Formula & Space group & Functional & Result \\
\hline
WAsO$_{5}$ & Pnma, no. 62 & PET-MAD-S 1.6 (machine-learned potential) & unit cell volume 424.1 Å³; number of formula units Z 4 \\
In2Ga2As3P & R3m & PET-OMat-S (machine-learned potential) & unit cell volume (hexagonal axes) 633.7 Å³; number of formula units Z 3; volume per atom 26.41 Å³ \\
Rb$_{2}$PBr$_{5}$ & I4mm, no. 107 & PBEsol & unit cell volume 550.5 Å³; number of formula units Z 2 \\
ZrCoGe & Pnma, no. 62 & r²SCAN & unit cell volume (12 atoms) 184.1 Å³ \\
Mg$_{2}$AuAlTe$_{4}$ & I-42m, no. 121 & r²SCAN & unit cell volume (Z = 2) 508.2 Å³; volume per atom 31.76 Å³ \\
Mg2Rh4Zn3 & C2/m & r²SCAN & unit cell volume (Z = 2) 254.5 Å³; volume per atom 14.14 Å³ \\
Ta10C9 & C2/m & r²SCAN & unit cell volume 1325 Å³; number of formula units Z 6 \\
Nb$_{4}$CoSi & P4/mcc, no. 124 & PBEsol & unit cell volume (12 atoms) 186.6 Å³ \\
tungsten dioxydiiodide & I4/mmm, no. 139 & optB86b-vdW & unit cell volume (10 atoms) 246.5 Å³ \\
KY(TeO3)2 & Pnma & r2SCAN0 & unit cell volume (40 atoms) 696.0 Å³; volume per atom 17.40 Å³ \\
Ca$_{2}$BeP$_{2}$ & Pnma, no. 62 & r2SCAN+rVV10 & unit cell volume (Z = 4) 409.2 Å³ \\
BaSrTcO$_{5}$ & Pnma, no. 62 & r²SCAN & unit cell volume 450.6 Å³; number of formula units Z 4; volume per atom 14.08 Å³ \\
Y$_{3}$Ni$_{3}$Ga & Cmcm, no. 63 & r2SCAN+rVV10 & unit cell volume (Z = 4) 522.8 Å³; volume per atom 18.67 Å³ \\
Cs3AuO & P63/mmc & r2SCAN+rVV10 & unit cell volume (Z = 2) 355.7 Å³ \\
Ag$_{4}$Zn$_{4}$In & I4/mmm, no. 139 & r²SCAN & unit cell volume (18 atoms) 296.3 Å³; volume per atom 16.46 Å³ \\
KBaYSi2O7 & P21/c & r²SCAN & unit cell volume 710.4 Å³; number of formula units Z 4 \\